Calculated properties

According to PBEsol+DMFT, VRuPd2 (P4/mmm) has a Sommerfeld coefficient of 9.240 mJ/(mol K²).